DFT results

crystal & space group & functional & unit cell volume (Z = 8) [Å³] & volume per atom [Å³] \\
\hline
sodium trifluoroberyllate & C2/c, #15 & r²SCAN+rVV10 & 433.6 & 10.84 \\